DFT results

Compound & Symmetry & Case & Theory & Longest Ta bond length in the first coordination shell [Å] & Mean ε$_{trans}$ [%] \\
\hline
orthorhombic Al$_8$TaTi$_2$W & Imm2 & +0.75% strain applied along the [100] axis & GGA-PBEsol & 3.091 & -0.215 \\